Computed values

Pa2MgBa3O9 in P-3m1 was studied in r2SCAN, where its Bader partial charge averaged over Ba sites equals 1.59 e, its Bader partial charge averaged over Mg sites equals 1.76 e, its Bader partial charge averaged over Pa sites equals 2.86 e and its Bader partial charge averaged over O sites equals -1.36 e.
Cr2AlNaO8 in C2/m was studied in r2SCAN, where its Bader partial charge averaged over Na sites equals 0.91 e, its Bader partial charge averaged over Al sites equals 2.61 e, its Bader partial charge averaged over Cr sites equals 2.23 e and its Bader partial charge averaged over O sites equals -1.00 e.
Li2Ba3Cd2As4 in P-3m1 was studied in r2SCAN+rVV10, where its Bader partial charge averaged over Li sites equals 0.85 e, its Bader partial charge averaged over Ba sites equals 1.29 e, its Bader partial charge averaged over Cd sites equals 0.48 e and its Bader partial charge averaged over As sites equals -1.64 e.
Within r2SCAN, Ag7Ca2 in Cmcm is found to have a Bader partial charge averaged over Ca sites of 1.40 e and a Bader partial charge averaged over Ag sites of -0.40 e.
Within r2SCAN, Al2MgY3 in P4/mmm is found to have a Bader partial charge averaged over Y sites of 1.27 e, a Bader partial charge averaged over Mg sites of -0.50 e and a Bader partial charge averaged over Al sites of -1.65 e.
Within r2SCAN+rVV10, NaKCs4Sb2 in P-6m2 is found to have a Bader partial charge averaged over Cs sites of 0.63 e, a Bader partial charge averaged over K sites of 0.70 e, a Bader partial charge averaged over Na sites of 0.75 e and a Bader partial charge averaged over Sb sites of -1.98 e.
InIr2Sr2 in C2/c was studied in r2SCAN, where its Bader partial charge averaged over Sr sites equals 1.33 e, its Bader partial charge averaged over Ir sites equals -1.38 e and its Bader partial charge averaged over In sites equals 0.10 e.
Al7Ag2Ba3 in R-3m was studied in r2SCAN, where its Bader partial charge averaged over Ba sites equals 1.06 e, its Bader partial charge averaged over Ag sites equals -1.16 e and its Bader partial charge averaged over Al sites equals -0.12 e.
Within r2SCAN, Pr2ZrS5 in Pnma is found to have a Bader partial charge averaged over Pr sites of 1.97 e, a Bader partial charge averaged over Zr sites of 2.20 e and a Bader partial charge averaged over S sites of -1.23 e.
Within r2SCAN+rVV10, cubic CsPbCl3 in Pm-3m is found to have a Bader partial charge averaged over Cs sites of 0.90 e, a Bader partial charge averaged over Pb sites of 1.32 e and a Bader partial charge averaged over Cl sites of -0.74 e.
SnPt6Y2 in C2/m was studied in r2SCAN, where its Bader partial charge averaged over Y sites equals 1.87 e, its Bader partial charge averaged over Pt sites equals -0.76 e and its Bader partial charge averaged over Sn sites equals 0.86 e.
Ga2Cu2PtNi2 in C2/m was studied in r2SCAN, where its Bader partial charge averaged over Ni sites equals -0.11 e, its Bader partial charge averaged over Pt sites equals -0.97 e, its Bader partial charge averaged over Cu sites equals 0.07 e and its Bader partial charge averaged over Ga sites equals 0.53 e.
IrLa2Si2 in C2/m was studied in r2SCAN, where its Bader partial charge averaged over La sites equals 1.46 e, its Bader partial charge averaged over Ir sites equals -1.72 e and its Bader partial charge averaged over Si sites equals -0.60 e.
NpU2Na3N6 in C2/m was studied in r2SCAN, where its Bader partial charge averaged over Na sites equals 0.84 e, its Bader partial charge averaged over U sites equals 2.37 e, its Bader partial charge averaged over Np sites equals 2.17 e and its Bader partial charge averaged over N sites equals -1.57 e.
Within r2SCAN, Sn2AlAu3 in Pm is found to have a Bader partial charge averaged over Au sites of -1.03 e, a Bader partial charge averaged over Al sites of 1.82 e and a Bader partial charge averaged over Sn sites of 0.63 e.
Within r2SCAN, BaY2Ag3 in P4/mmm is found to have a Bader partial charge averaged over Ba sites of 1.06 e, a Bader partial charge averaged over Y sites of 1.60 e and a Bader partial charge averaged over Ag sites of -1.42 e.
Within r2SCAN+rVV10, pyrite-type CdSe2 is found to have a Bader partial charge averaged over Cd sites of 0.87 e and a Bader partial charge averaged over Se sites of -0.44 e.
Ir6NbMg5 in Immm was studied in r2SCAN, where its Bader partial charge averaged over Mg sites equals 1.62 e, its Bader partial charge averaged over Nb sites equals 1.59 e and its Bader partial charge averaged over Ir sites equals -1.62 e.
AlCu3Ca2Si4 in P-4m2 was studied in r2SCAN, where its Bader partial charge averaged over Ca sites equals 1.38 e, its Bader partial charge averaged over Cu sites equals -0.46 e, its Bader partial charge averaged over Al sites equals 1.86 e and its Bader partial charge averaged over Si sites equals -0.81 e.
GaNiTe in R-3m was studied in r2SCAN+rVV10, where its Bader partial charge averaged over Ni sites equals -0.32 e, its Bader partial charge averaged over Ga sites equals 0.45 e and its Bader partial charge averaged over Te sites equals -0.13 e.
Within r2SCAN, Al2Bi2Cs2O7 in P-3m1 is found to have a Bader partial charge averaged over Cs sites of 0.87 e, a Bader partial charge averaged over Bi sites of 1.73 e, a Bader partial charge averaged over Al sites of 2.56 e and a Bader partial charge averaged over O sites of -1.48 e.
CePaTe4 in Imm2 was studied in r2SCAN+rVV10, where its Bader partial charge averaged over Ce sites equals 1.59 e, its Bader partial charge averaged over Pa sites equals 1.80 e and its Bader partial charge averaged over Te sites equals -0.85 e.
Within r2SCAN, Ir2CoCr in Cmcm is found to have a Bader partial charge averaged over Cr sites of 1.03 e, a Bader partial charge averaged over Co sites of 0.36 e and a Bader partial charge averaged over Ir sites of -0.70 e.
Pt4BaAs6 in C2/c was studied in r2SCAN, where its Bader partial charge averaged over Ba sites equals 1.38 e, its Bader partial charge averaged over Pt sites equals -0.47 e and its Bader partial charge averaged over As sites equals 0.09 e.
Within r2SCAN, BaCaPd2Ga2 in P-3m1 is found to have a Bader partial charge averaged over Ba sites of 1.24 e, a Bader partial charge averaged over Ca sites of 1.37 e, a Bader partial charge averaged over Pd sites of -1.14 e and a Bader partial charge averaged over Ga sites of -0.16 e.
Within r2SCAN+U, In2FeSbO7 in Imma is found to have a Bader partial charge averaged over Fe sites of 1.96 e, a Bader partial charge averaged over In sites of 2.00 e, a Bader partial charge averaged over Sb sites of 3.10 e and a Bader partial charge averaged over O sites of -1.29 e.
Y4PTe3 in Cmmm was studied in r2SCAN+rVV10, where its Bader partial charge averaged over Y sites equals 1.68 e, its Bader partial charge averaged over P sites equals -2.24 e and its Bader partial charge averaged over Te sites equals -1.50 e.
Rb2MnI2Cl4 in I4/mmm was studied in r2SCAN+U+rVV10, where its Bader partial charge averaged over Rb sites equals 0.88 e, its Bader partial charge averaged over Mn sites equals 1.47 e, its Bader partial charge averaged over I sites equals -0.32 e and its Bader partial charge averaged over Cl sites equals -0.65 e.
Within r2SCAN, CuPt-ordered AlGaAs2 in R3m is found to have a Bader partial charge averaged over Ga sites of 0.77 e, a Bader partial charge averaged over Al sites of 2.08 e and a Bader partial charge averaged over As sites of -1.43 e.
Within r2SCAN+rVV10, C16H22N2O4S in P1 is found to have a Bader partial charge averaged over C sites of 0.35 e, a Bader partial charge averaged over H sites of 0.07 e, a Bader partial charge averaged over O sites of -1.20 e, a Bader partial charge averaged over N sites of -1.28 e and a Bader partial charge averaged over S sites of 0.29 e.
Within r2SCAN, Bi2Pd2O7 in Fd-3m is found to have a Bader partial charge averaged over Bi sites of 2.00 e, a Bader partial charge averaged over Pd sites of 1.52 e and a Bader partial charge averaged over O sites of -1.01 e.
Within r2SCAN, NpLi3Sb2Se6 in C2/m is found to have a Bader partial charge averaged over Li sites of 0.91 e, a Bader partial charge averaged over Np sites of 1.79 e, a Bader partial charge averaged over Sb sites of 1.05 e and a Bader partial charge averaged over Se sites of -1.10 e.